First-principles data

With r2SCAN+rVV10 with HSE06 band edges, we obtain for a Be(0001)/ScAlN2(010) [wurtzite (10-10)] stack (remark: this method failed a lab check: a barrier's change between two metals on one substrate) a Schottky barrier height for electrons of 2.22 eV and a Schottky barrier height for holes of 1.99 eV.